Simulation summary

[r²SCAN] Ba2CdSeO6 (Fm-3m): volume of the conventional unit cell = 548.4 Å³, number of formula units Z = 4, volume per atom = 13.71 Å³
[r²SCAN] RhCuAl4 (R-3m): volume of the conventional unit cell (hexagonal axes, 18 atoms) = 291.2 Å³, volume per atom = 16.18 Å³
[r²SCAN] Ca6VN5 (P6_3/mcm): volume of the conventional unit cell (Z = 2) = 415.7 Å³
[SevenNet-0 (machine-learned potential)] Zr2NbN3 (I4/mmm): volume of the conventional unit cell (12 atoms) = 143.8 Å³
[r²SCAN] Rh2AuAl (P4/mmm): volume of the conventional unit cell (Z = 1) = 58.37 Å³, volume per atom = 14.59 Å³
[PBE] CaAu (I4_1/amd): volume of the conventional unit cell (Z = 8) = 417.8 Å³
[HSE06] CaSc3N (Pm-3m): volume of the conventional unit cell (5 atoms) = 103.0 Å³, volume per atom = 20.60 Å³
[PBEsol] MnIr5 (Cmmm): volume of the conventional unit cell (12 atoms) = 164.0 Å³, volume per atom = 13.67 Å³
[HSE06] GaSb: volume of the conventional unit cell = 230.8 Å³, number of formula units Z = 4
[MACE-MPA-0 (machine-learned potential)] Ta2Pt2SiGe (Pm): volume of the conventional unit cell = 97.40 Å³, number of formula units Z = 1
[mBEEF] CsSnO6I (P312): volume of the conventional unit cell = 167.6 Å³, number of atoms in the cell = 9
[LDA] MgTl2SiS4 (I-42m): volume of the conventional unit cell (Z = 2) = 353.7 Å³
[r²SCAN+D3(BJ)-ATM] Zr2TiTe2 (Cmcm): volume of the conventional unit cell (Z = 4) = 491.1 Å³, volume per atom = 24.55 Å³
[LDA] zinc-blende GaN: volume of the conventional unit cell = 88.64 Å³, number of formula units Z = 4
[r²SCAN] YB2C (Pbam): volume of the conventional unit cell = 172.2 Å³, number of atoms in the cell = 16, volume per atom = 10.76 Å³
[PBE] Hf2Zr2N3 (R3m): volume of the conventional unit cell (hexagonal axes, 21 atoms) = 286.0 Å³